Calculated properties

Cu₂MgO₄ (R3m) | r2SCAN meta-GGA | CV at 50 K: 11.2 J/(mol K) | CV at 100 K: 43.4 J/(mol K) | CV at 200 K: 102.9 J/(mol K) | CV at 298 K: 133.7 J/(mol K) | CV at 600 K: 162.4 J/(mol K) | CV at 1000 K: 170.1 J/(mol K)
potassium yttrium polyphosphate (KYP4O12) (C2/c) | r2SCAN meta-GGA | CV at 50 K: 50 J/(mol K) | CV at 100 K: 124 J/(mol K) | CV at 200 K: 225 J/(mol K) | CV at 298 K: 288 J/(mol K) | CV at 600 K: 382 J/(mol K) | CV at 1000 K: 421 J/(mol K)
Hf2Pt2InBi (I-42d) | r2SCAN meta-GGA | CV at 50 K: 60.6 J/(mol K) | CV at 100 K: 114.0 J/(mol K) | CV at 200 K: 139.2 J/(mol K) | CV at 298 K: 144.6 J/(mol K) | CV at 600 K: 148.2 J/(mol K) | CV at 1000 K: 149.4 J/(mol K)
RbCuCl3 (C2/c) | r2SCAN+rVV10 | CV at 50 K: 52.0 J/(mol K) | CV at 100 K: 88.5 J/(mol K) | CV at 200 K: 112.5 J/(mol K) | CV at 298 K: 119.0 J/(mol K) | CV at 600 K: 123.0 J/(mol K) | CV at 1000 K: 124.0 J/(mol K)
Ba(NH₃)(BH₄)₂ (Pnma) | r2SCAN meta-GGA | CV at 50 K: 36 J/(mol K) | CV at 100 K: 82 J/(mol K) | CV at 200 K: 134 J/(mol K) | CV at 298 K: 164 J/(mol K) | CV at 600 K: 231 J/(mol K) | CV at 1000 K: 286 J/(mol K)
YbCl2 (Pbca) | r2SCAN meta-GGA | CV at 50 K: 30.0 J/(mol K) | CV at 100 K: 54.0 J/(mol K) | CV at 200 K: 68.4 J/(mol K) | CV at 298 K: 71.7 J/(mol K) | CV at 600 K: 74.1 J/(mol K) | CV at 1000 K: 74.4 J/(mol K) [measured: heat capacity 82.9 J/(mol K) (298 K)]
CaRh₂B₂ (Fddd) | r2SCAN meta-GGA | CV at 50 K: 17.5 J/(mol K) | CV at 100 K: 49.0 J/(mol K) | CV at 200 K: 84.0 J/(mol K) | CV at 298 K: 100.5 J/(mol K) | CV at 600 K: 117.5 J/(mol K) | CV at 1000 K: 122.0 J/(mol K)
Gd₂TiO₅ (Pnma) | r2SCAN meta-GGA | CV at 50 K: 29.6 J/(mol K) | CV at 100 K: 68.8 J/(mol K) | CV at 200 K: 128.8 J/(mol K) | CV at 298 K: 158.4 J/(mol K) | CV at 600 K: 187.2 J/(mol K) | CV at 1000 K: 195.2 J/(mol K)